Computed values

- ZrCo6Sn6 intermetallic in P6/mmm: DFT (r2SCAN) Zr-site μ_spin magnitude (incl. SOC) 0.48 Bohr magnetons, Co-site μ_spin magnitude (incl. SOC) 1.42 Bohr magnetons
- Ba2TiS4 in I4/mmm: r2SCAN+rVV10 Ti quadrupolar coupling constant CQ (absolute value) 1.55 MHz, position of the highest-frequency peak in the titanium NQR spectrum 0.332 MHz
- strontium lanthanum silver selenide SrLaAgSe3 in Pnma: r2SCAN+rVV10 conduction-band effective mass 0.92 m_e
- sodium chromium titanium sulfide Na3Cr2TiS6 in C2/m: DFT (r2SCAN) splitting between the top valence band and the next same-spin band 1.12 eV
- TaNb3BiN3 in Cm: DFT (PBEsol) (remark: without LO-TO splitting) highest optical phonon frequency at Γ 601 cm-1
- Co7Ga intermetallic in Fm-3m, Ge(Ga), 1/4 substitution: r2SCAN+rVV10 density of states within about 0.4 eV of the Fermi energy 0.766 states/eV per atom, spin polarization near the Fermi level -62.12 %, maximum atom-resolved spin moment 1.903 Bohr magnetons
- Pd3Au intermetallic in I4/mmm, (100) biaxial strain, ε = -0.75%: EAM (force field) frequency of the lowest Γ-point optical mode (negative values denote imaginary frequencies) 112.8 cm-1
- NiSnBi intermetallic in R-3m: r2SCAN+rVV10 heat of formation -0.1 eV/atom
- SrCaPtZn in Amm2: DFT (r2SCAN) elastic constant C11 75.0 GPa, elastic constant C12 29.3 GPa, elastic constant C13 34.8 GPa, elastic constant C22 60.8 GPa, elastic constant C23 30.4 GPa, elastic constant C33 63.4 GPa
- SbSe2 in C2/m, (001) biaxial strain, ε = +2%: PBEsol+D3(BJ) conduction-band effective mass 0.16 m_e
- calcium titanium fluoride CaTiF6 in Fm-3m, holes: HSE06 with spin–orbit coupling (remark: The holes are so heavy that they may hop rather than move in bands, which the calculation assumes) maximum PF/τ at 300 K 28 ×10¹⁰ W/(m K² s), maximum PF/τ at 600 K 31 ×10¹⁰ W/(m K² s), maximum PF/τ at 900 K 29 ×10¹⁰ W/(m K² s)
- Ba2CuPO in P21/m: DFT (r2SCAN) one-dimensional rms displacement of Ba atoms at 298 K 0.100 Å, one-dimensional rms displacement of Cu atoms at 298 K 0.101 Å, one-dimensional rms displacement of P atoms at 298 K 0.097 Å, one-dimensional rms displacement of O atoms at 298 K 0.112 Å
- Ba3LaY2Cu6O14 in Fmm2: DFT (r2SCAN) Ba 5d partial density of states at the Fermi level per eV per Ba atom 0.008, La 5d partial density of states at the Fermi level per eV per La atom 0.013, La 4f partial density of states at the Fermi level per eV per La atom 0.004, Y 4d partial density of states at the Fermi level per eV per Y atom 0.002, Cu 3d partial density of states at the Fermi level per eV per Cu atom 0.11, O 2p partial density of states at the Fermi level per eV per O atom 0.051
- MgGa2SnAs4 in I-42m, Si on Ga's site: DD-RSH-CAM (1+/0) charge transition level above the VBM 1.32 eV, (1+/0) charge transition level below the CBM 0.00 eV
- cadmium tin oxide Cd2SnO4 in C2/m, V(Cd)^0, 28-atom supercell: DFT (PBEsol) net spin magnetization integrated over the cell 2 Bohr magnetons, maximum atom-resolved spin moment 0.487 Bohr magnetons
- Ba3YPtRuO9 in C2/m: r2SCAN and HSE06 max. polar LO freq. 768 cm-1
- hafnium tantalum niobium carbide HfTa3Nb2C3 in P3m1: PET-OMat-S (machine-learned potential) frequency of the lowest Γ-point optical mode (negative values denote imaginary frequencies) 42.60 cm-1
- SrCu4Ag intermetallic in F-43m: DFT (r2SCAN) atomic volume 16 Å3/atom
- cadmium zinc oxide Cd2Zn3O5 in Cm, uniaxial strain ε = +1.2% along [100]: hybrid DFT (HSE06) (remark: without LO-TO splitting) highest optical phonon frequency at Γ 545 cm-1
- yttrium vanadium germanide YVGe in I4/mmm, double counting: fixed, bands: r2scan, kelvin: 600: r2SCAN+DMFT at 600 K with a fixed double counting magnetic-ion PDOS normalized to the total DOS at the poorer DMFT gap edge (0 when the gap is absent or determined by a wide band) 0.00 %
- gadolinium aluminum silicide GdAl2Si2 in P-3m1, (10-10) slab, top layer a half layer of Gd, then AlSi: DFT (r2SCAN) Gd magnetic moment (topmost sites, within atomic spheres) 7.18 Bohr magnetons
- C14H10ClP in P21: r2SCAN+rVV10 ⟨q_Bader⟩(C) -0.09 e, ⟨q_Bader⟩(H) 0.06 e, ⟨q_Bader⟩(P) 1.18 e, ⟨q_Bader⟩(Cl) -0.60 e
- La4Au3Sn intermetallic in Pmm2: DFT (r2SCAN) net spin moment 0.0 Bohr magnetons per atom
- Pt4SeS3 in P-4m2: DFT (r2SCAN) ε(0) 14
- yttrium manganese bromide Y6MnBr10 in P-1: r2SCAN+rVV10 shifted to the HSE06 gap zero-frequency electronic refractive index 2.62, optical permittivity ε_opt 6.88, n(589 nm) 2.09, long-wavelength birefringence 0.170, birefringence Δn at 589 nm 0.527, absorption threshold for vertical transitions at α = 1 μm⁻¹ 0.66 eV
- CrVN2 in P-3m1, (10-10) surface: DFT (r2SCAN) surface energy γ 2.3 J m-2
- iron gold telluride FeAuTe4 in C2/m: r2SCAN with spin–orbit coupling spin magnetization μ₀M 0.20 T
- Rb3P6N11 in P4132: DFT (r2SCAN) ε(0) 8
- anti-rutile Ti2N, (100) biaxial strain, ε = +2.4%: DFT-LDA calculated Eg 0.0 eV
- PdF2 in Pa-3: DFT (r2SCAN) K/μ 3.34, compressional wave velocity 5.09 km/s, shear wave velocity 2.35 km/s, Debye-averaged speed of sound 2.65 km/s, θD 339 K, glass limit of κ_lat 1.0 W m⁻¹ K⁻¹
- chromium hafnium vanadium oxide CrHfVO6 in P42nm: hybrid DFT (HSE06) maximum absolute local magnetic moment on Cr (atomic-sphere integration) 2.40 Bohr magnetons, maximum absolute local magnetic moment on V (atomic-sphere integration) 0.11 Bohr magnetons
- yttrium copper tin sulfide YCuSnS3 in P21/m: r2SCAN shifted to the HSE06 gap refractive index along the b axis at 589 nm 3.05, refractive index na at 589 nm 3.07, index of refraction at 589 nm for light polarized perpendicular to the ab-plane 3.12